Within r²SCAN+rVV10, HgCdTe2 (R3m) is found to have a constant-volume heat capacity (Cv, 50 K) of 57.6 J/(mol K), a constant-volume heat capacity (Cv, 100 K) of 83.6 J/(mol K), a constant-volume heat capacity (Cv, 200 K) of 95.2 J/(mol K), a constant-volume heat capacity (Cv, 298 K) of 97.6 J/(mol K), a constant-volume heat capacity (Cv, 600 K) of 99.2 J/(mol K) and a constant-volume heat capacity (Cv, 1000 K) of 99.6 J/(mol K).
Within r²SCAN, AgCaPdZn (#160) is found to have an energy above hull (E_hull) of 85 meV/atom, an atomization energy per atom of 3.05 eV atom⁻¹, a N(EF) of 0.36 per eV per atom, a band value of the electronic specific heat coefficient of 3.44 mJ/(mol K²) and a volumetric mass density of 6.42 g/cm³.
Al5As6In (#21) was studied in PBEsol, where its min. optical phonon freq. at Γ (imag. as negative) equals 64.41 cm^-1, its direction-averaged optical dielectric constant equals 10.20, its mean linear thermal expansivity at room temperature equals 4.074 ppm/K, its mode-averaged Grüneisen parameter at room temperature equals 0.541, its heat capacity at constant pressure (300 K) equals 269.2 J/(mol K) and its 298.15 K entropy equals 353.8 J/(mol K).
Within PBEsol+DMFT at 600 K with a fixed double counting, CHfTi2 (#65) is found to have a magnetic-ion character at the poorer band edge in DMFT, set to 0 if gapless or if a wide band determines the gap of 0.00 % and an electronic heat capacity coefficient by DMFT of 8.52 mJ/(mol K²).
Within r²SCAN+rVV10, amorphous Sb23Ge9In5Se63 (remark: a learned potential made the glass) is found to have a lattice vibrational entropy at room temperature of 5.20 k_B per atom and a zero point energy EZP of 24.1 meV/atom.
Within r²SCAN, Hf3Pd4In (P4/mmm) is found to have an energy above hull (E_hull) of 103 meV/atom, an atomization energy per atom of 5.37 eV atom⁻¹, a N(EF) of 0.70 per eV per atom, a band value of the electronic specific heat coefficient of 13.28 mJ/(mol K²), a volumetric mass density of 12.39 g/cm³ and a formation energy with SOC of -0.637 eV atom⁻¹.
amorphous Si54La40Ti6 oxide was studied in r²SCAN+rVV10 (remark: a learned potential made the glass), where its lattice vibrational entropy at room temperature equals 2.24 k_B per atom and its zero point energy EZP equals 82.9 meV/atom.
Within r²SCAN, CaYPd2In4 (Amm2) is found to have an energy above hull (E_hull) of 12 meV/atom, an atomization energy per atom of 3.73 eV atom⁻¹, a N(EF) of 0.43 per eV per atom, a band value of the electronic specific heat coefficient of 8.16 mJ/(mol K²) and a volumetric mass density of 7.44 g/cm³.